{"formula": "PdV2Se6", "sg": "No. 12", "xc": "r²SCAN+rVV10", "energy above hull [meV/atom]": 51, "cohesive energy [eV/atom]": 4.02, "states at Fermi level [per eV per atom]": 0.25, "unenhanced Sommerfeld coefficient [mJ/(mol K²)]": 5.31, "density [g/cm³]": 6.21}